r2SCAN+rVV10 predicts that monolayer PtTe2 stacked on monolayer BiITe (remark: unreliable, as it has next to no gap) has an adhesion energy of 13.2 meV/Å², an interlayer separation of 3.70 Å and an interface dipole Δ of -0.0119 eV. r2SCAN+rVV10 predicts that monolayer Mo0.75W0.25S2 stacked on monolayer WTeSe has an adhesion energy of 17.70 meV/Å², an interlayer separation of 3.469 Å and an interface dipole Δ of 0.024 eV. r2SCAN+rVV10 predicts that monolayer PtSeTe stacked on monolayer HfNBr has an adhesion energy of 13.5 meV/Å², an interlayer separation of 3.75 Å and an interface dipole Δ of 0.0983 eV. r2SCAN+rVV10 gives monolayer MoTeSe stacked on monolayer ZrS2 an adhesion energy of 15.8 meV/Å², an interlayer separation of 3.36 Å and an interface dipole Δ of -0.113 eV.